{"formula": "Cd2Zn5STe6", "sg": "No. 160", "xc": "LC-ωPBE+SOC", "calculated electronic band gap [eV]": 5.15}
{"formula": "NbMn4Pt", "sg": "No. 216", "xc": "r²SCAN", "plasma frequency ωp [eV]": 2.23, "rms band velocity at the Fermi level [×10⁵ m/s]": 1.74, "ρ·λ [×10⁻¹⁶ Ω m²]": 18.8}
{"formula": "amorphous Se72Sb18Si10", "xc": "r2SCAN+D3", "remark": "a learned potential made the glass; the network and its density may be an artifact of the potential", "formation energy per atom [eV per atom]": -0.177}
{"formula": "CaBi2Ta2O9", "sg": "Cmc21", "case": "interstitial H, in the growth that favours it most", "xc": "r2SCAN with HSE06 band edges", "defect formation energy of the +1 charge state for EF at the valence band edge [eV]": -1.91, "defect formation energy of the -1 charge state for EF at the valence band edge [eV]": 5.32}
{"formula": "KTlTcF6", "sg": "No. 163", "xc": "r²SCAN", "modulus of the Tc atomic spin moment with SO coupling [μ_B]": 1.73}
{"formula": "sodium lutetium sulfide", "sg": "No. 166", "case": "Na on the Lu site", "xc": "r2SCAN with HSE06 band edges", "remark": "further charges may be stable", "(2-/-) double acceptor level above the valence band [eV]": 0.80, "(2-/-) double acceptor level below the conduction band [eV]": 2.48}
{"formula": "amorphous Si51Mg31B18 oxide", "xc": "r2SCAN+rVV10", "remark": "a learned potential made the glass", "ρ [g/cm³]": 2.527, "E [GPa]": 73.663, "⟨CN_cation⟩": 4.052, "average bond length [angstrom]": 1.734, "formation energy per atom [eV per atom]": -2.893}
{"formula": "Tl3NbS4", "sg": "No. 217", "case": "negative charge carriers (e⁻)", "xc": "HSE06 + SOC", "thermopower S with 1e+18 carriers/cm³ at 900 K [μV/K]": -673, "thermopower S with 1e+19 carriers/cm³ at 900 K [μV/K]": -475, "thermopower S with 1e+20 carriers/cm³ at 900 K [μV/K]": -286, "thermopower S with 1e+21 carriers/cm³ at 900 K [μV/K]": -143}